Calculated properties

- rhombohedral Co1 Ga1 Te8 V3 (R3m, rhombohedral): DFT (PBEsol) (remark: doubtful: the cell's symmetry or starting geometry may have kept it from a lower structure) cell volume (hexagonal axes) 939.2 Å³, number of atoms in the cell 39
- monoclinic Cu2 Pb5 Se6 (C2/m, monoclinic): HSE06 hybrid DFT cell volume 684.1 Å³, number of atoms in the cell 26, volume per atom 26.31 Å³
- trigonal C2 Sc2 Ti1 (P-3m1, trigonal): r2SCAN meta-GGA cell volume 72.30 Å³, number of atoms in the cell 5
- GaAl3O6 (R-3): SevenNet-l3i5+D3(BJ) (machine-learned potential) cell volume (hexagonal axes, 60 atoms) 534.5 Å³, volume per atom 8.908 Å³